Simulation summary

[r²SCAN+rVV10] triclinic C12H8F6O3 (space group P-1): formation energy = -0.7 eV per atom
[r2SCAN meta-GGA] BaLa(BO3)2 (space group C2/c): plasma frequency = 1.01 eV, rms Fermi velocity = 1.28 ×10⁵ m/s, resistivity times mean free path = 65.9 ×10⁻¹⁶ Ω m², lowest plasma frequency = 0.56 eV, highest plasma frequency = 1.21 eV, resistivity times mean free path along best axis = 47.7 ×10⁻¹⁶ Ω m²
[r²SCAN+rVV10] Ce(111) on TiB(210) (FeB structure): work of separation = 3.10 J/m², work of adhesion (at most twice the metal's surface energy) = 2.87 J/m², contact angle = 0 degrees, spacing = 2.23 Å
[r2SCAN meta-GGA] CuZn2MnS4 (space group I-42m): highest phonon frequency = 340 cm-1, mean phonon frequency = 205 cm-1, Debye temperature of the mean phonon frequency = 394 K, widest phonon gap = 45 cm-1, zero point energy = 38.2 meV/atom, isochoric specific heat at 298 K = 0.480 J/(g K)
[r²SCAN with spin–orbit coupling] monoclinic Rh2Ni5 (space group C2/c): spin magnetisation = 0.87 T
[r2SCAN meta-GGA] Ag4AuSe2 (space group Cc): volume = 20 Å³ per atom
[r2SCAN meta-GGA] La3NiPd3 (space group Imm2): absorption of a small sphere in water (400 to 700 nm) = 17 μm²/μm³, absorption of a small sphere in water (700 to 1350 nm) = 6.0 μm²/μm³
[r2SCAN meta-GGA] tetragonal PdMo2Nb3 (space group P4/mmm): quadrupole coupling size (Pd) = 84.2 MHz, highest NQR line (Pd) = 25.3 MHz
[r2SCAN meta-GGA] monoclinic In5Ir2Ti4 (space group P2/m): electrons per atom (filled shells, In 5p) = 2.3, band centre from the Fermi level (filled shells, In 5p) = -3.33 eV
[r2SCAN meta-GGA] rhombohedral Pt2Sc3 (space group R-3): width of hyperbolic range = 0.00 eV, mean interband ε2 from 800 to 2500 nm = 44
[r²SCAN+U+rVV10] triclinic Mo6NaCl13 (space group P-1): mean Bader charge (Na) = 0.89 e, mean Bader charge (Mo) = 1.13 e, mean Bader charge (Cl) = -0.59 e
[r²SCAN+rVV10] cubic BiPdSb (space group F-43m): states at Fermi level with spin-orbit coupling = 0.27 per eV per atom